Calculated properties

Calculations on SnTe (No. 186) with r²SCAN+rVV10 yield a unit cell volume of 270.1 Å³ and a number of formula units Z of 4.

With DFT-r2SCAN, we obtain for ordered Tl4BSe3Br0.5Cl0.5 (No. 156) a cell volume V of 571.9 Å³ and a number of atoms in the cell of 18.

Calculations on MgTaOs2 (No. 225) with DFT-r2SCAN yield a unit cell volume of 244.8 Å³ and a number of atoms in the cell of 16.

Calculations on V3Si5Ge (No. 5) with PET-MAD-S 1.6 (machine-learned potential) yield a unit cell volume (Z = 2) of 228.5 Å³.

Calculations on HfRh3 (Pm-3m) with DFT-r2SCAN yield a volume of the unit cell (Z = 1) of 59.92 Å³ and a volume per atom of 14.98 Å³.

With DFT-r2SCAN, we obtain for TeO2 (No. 92) a cell volume (Z = 8) of 420.2 Å³ and a volume per atom of 17.51 Å³.

With r²SCAN+D3(BJ), we obtain for SnSe2 (No. 14) a conventional cell volume of 765.8 Å³ and a number of formula units Z of 8.

Calculations on FePdNi (P-6m2) with MACE-MPA-0 (machine-learned potential) yield a volume of the unit cell (3 atoms) of 39.39 Å³.

With r²SCAN+rVV10, we obtain for Li9Pd2O4F5 (No. 71) a volume of the conventional unit cell of 363.2 Å³, a number of formula units Z of 2 and a volume per atom of 9.080 Å³.

With DFT-r2SCAN, we obtain for Er2SbO2 (I4/mmm) a unit-cell volume (Z = 2) of 191.8 Å³.

With DFT-HSE06, we obtain for AgBiSCl2 (No. 63) a cell volume of 496.4 Å³, a number of atoms in the cell of 20 and a volume per atom of 24.82 Å³.

With DFT-r2SCAN, we obtain for Ti2RuOs4Ge3 (No. 166) a unit-cell volume (hexagonal axes) of 419.7 Å³ and a number of atoms in the cell of 30.

Calculations on NaPuO2(CO3) (No. 194) with DFT-r2SCAN yield a cell volume V (16 atoms) of 203.8 Å³.

With DFT-HSE06, we obtain for Sc4Au3In (No. 166) a volume of the unit cell (hexagonal axes) of 484.9 Å³ and a number of atoms in the cell of 24.

Calculations on NaGdI4 (No. 10) with DFT-r2SCAN yield a volume of the conventional unit cell (6 atoms) of 254.0 Å³.

Calculations on KCoTc2O8 (P-3) with r²SCAN+U yield a volume of the conventional unit cell (Z = 1) of 186.6 Å³ and a volume per atom of 15.55 Å³.

With DFT-HSE06, we obtain for Gd2S3-type Sc2O3 (No. 62) a unit-cell volume of 207.4 Å³, a number of atoms in the cell of 20 and a volume per atom of 10.37 Å³.

Calculations on Y247 (Ba4Y2Cu7O15) with DFT-r2SCAN yield a unit-cell volume (56 atoms) of 747.0 Å³.

With PET-MAD-S 1.6 (machine-learned potential), we obtain for Ge2SiC (No. 156) a cell volume V (Z = 2) of 129.0 Å³.

Calculations on Na2S (No. 225) with DFT (LDA) yield a volume of the unit cell of 261.0 Å³ and a number of atoms in the cell of 12.

With r²SCAN+U, we obtain for RbVO3 (Pbcm) a cell volume V (Z = 4) of 344.4 Å³ and a volume per atom of 17.22 Å³.

Calculations on MgAgPt3Si (R3m) with DFT-PBEsol yield a unit-cell volume (hexagonal axes, 18 atoms) of 284.4 Å³ and a volume per atom of 15.80 Å³.

With MACE-MPA-0 (machine-learned potential), we obtain for C15 PuAl2 (remark: not the ground state) a unit cell volume (24 atoms) of 480.9 Å³ and a volume per atom of 20.04 Å³.

With DFT-r2SCAN, we obtain for LiIn3 (No. 62) a conventional cell volume (Z = 4) of 399.7 Å³.